AuHf2 (I4/mmm) was studied in DFT-PBEsol, where its cell volume V (6 atoms) equals 118.4 Å³ and its volume per atom equals 19.73 Å³. Within r2SCAN+rVV10, La2CuGa3 (P6/mmm) is found to have a cell volume of 275.4 Å³, a number of formula units Z of 2 and a volume per atom of 22.95 Å³. PbTa2 (I4/mmm) was studied in DFT-r2SCAN, where its cell volume V equals 118.6 Å³ and its number of atoms in the cell equals 6. Within DFT-r2SCAN, InB (P21) is found to have a unit-cell volume (Z = 24) of 843.4 Å³. Within DFT-PBEsol, NaAuIn2S4 (I-42m) is found to have a cell volume V of 396.3 Å³, a number of atoms in the cell of 16 and a volume per atom of 24.77 Å³. Within r2SCAN+rVV10, Sc6SeTe8 (P3m1) is found to have a unit-cell volume of 442.5 Å³ and a number of formula units Z of 1. Within r2SCAN+rVV10, SnPbF4 (Pmmn) is found to have a conventional cell volume of 209.0 Å³ and a number of formula units Z of 2. orthorhombic Ca3NAs was studied in PET-OMat-S (machine-learned potential), where its conventional cell volume equals 434.2 Å³ and its number of atoms in the cell equals 20. Within PET-MAD-S 1.6 (machine-learned potential), Hg3PClI2 (Pm) is found to have a volume of the unit cell of 225.9 Å³, a number of formula units Z of 1 and a volume per atom of 32.27 Å³. Within PET-OMAD-S (machine-learned potential), Mg2Sc2Ti (I4/mmm) (remark: doubtful: it relaxed to a cell whose proportions differ from the given one's by over 8%) is found to have a cell volume (10 atoms) of 215.2 Å³ and a volume per atom of 21.52 Å³. Within DFT-r2SCAN, Zn2Ir2FeMnTa2 (P-4m2) is found to have a conventional cell volume (Z = 1) of 116.5 Å³. Within r2SCAN+rVV10, BiCmBr6 (Amm2) is found to have a conventional cell volume (16 atoms) of 470.6 Å³ and a volume per atom of 29.41 Å³. Zn2Nb (Fd-3m) was studied in optB88-vdW, where its unit cell volume equals 360.4 Å³ and its number of atoms in the cell equals 24. Within r2SCAN+D3(BJ)-ATM, Y2CF2 (P-3m1) is found to have a unit cell volume (5 atoms) of 72.97 Å³. VSiC2 (P3m1) was studied in PET-OMat-S (machine-learned potential), where its unit cell volume (Z = 3) equals 132.9 Å³. Within r2SCANh, TaNdO4 (Cmc21) is found to have a conventional cell volume of 319.4 Å³ and a number of formula units Z of 4. Within DFT-r2SCAN, Al3CuP2Se2 (P-4m2) is found to have a unit cell volume of 168.5 Å³, a number of atoms in the cell of 8 and a volume per atom of 21.06 Å³. MgZn2SeTe2 (P3m1) was studied in PET-OMAD-S (machine-learned potential), where its cell volume V (6 atoms) equals 165.7 Å³. Within DFT-r2SCAN, FeMn2O5 (Cmcm) is found to have a unit-cell volume of 346.6 Å³, a number of formula units Z of 4 and a volume per atom of 10.83 Å³. ordered Sc0.25Al0.75N (P3m1) was studied in DFT-PBEsol, where its unit cell volume (8 atoms) equals 90.86 Å³. Cu5Ni2Rh (C2/m) was studied in DFT-r2SCAN, where its unit cell volume equals 184.8 Å³, its number of atoms in the cell equals 16 and its volume per atom equals 11.55 Å³. Within rVV10, PtS2 (P63mc) is found to have a volume of the unit cell (6 atoms) of 118.9 Å³. Within r2SCAN+SOC, Rb2K2AgF5 (C2/m) is found to have a conventional cell volume (20 atoms) of 382.4 Å³. Within Stillinger-Weber (force field), Hg6SSe4Te (P3m1) is found to have a unit cell volume of 341.3 Å³ and a number of formula units Z of 1. CsCl-type IrGa (Pm-3m) was studied in MS0, where its unit cell volume (2 atoms) equals 27.05 Å³. GaNaK2As2 (Ibam) was studied in PET-OMat-S (machine-learned potential), where its volume of the unit cell (24 atoms) equals 682.1 Å³. Cs3FCl2 (P-3m1) was studied in BLYP, where its unit-cell volume (6 atoms) equals 244.2 Å³. LuLiFr2Cl6 (Fm-3m) was studied in r2SCAN+rVV10, where its volume of the conventional unit cell (40 atoms) equals 1123 Å³. Within DFT-r2SCAN, Na2BeGeP2 (P3m1) is found to have a cell volume V (Z = 1) of 116.8 Å³. Zn2PtY3 (P4/mmm) was studied in DFT-r2SCAN, where its unit cell volume (6 atoms) equals 132.3 Å³. orthorhombic tridymite (SiO2) (C2221) was studied in MS-B86bl, where its unit cell volume (24 atoms) equals 384.3 Å³. PbSc (Fm-3m) was studied in r2SCAN+rVV10, where its conventional cell volume (8 atoms) equals 210.6 Å³.